DFT results

[r2SCAN] NiRh2Pt (P4mm): mean combined spin moment of each Ni atom and the polarization it induces = 0.81 μ_B, mean combined spin moment of each Pt atom and the polarization it induces = 0.22 μ_B